Computed values

[r²SCAN+rVV10] AuSb₄Te₇ (space group P3̄m1): cell volume V (Z = 1) = 371.8 Å³
[MS0] TiNi₂Zn (space group P4/mmm): cell volume V = 49.25 Å³, number of formula units Z = 1, volume per atom = 12.31 Å³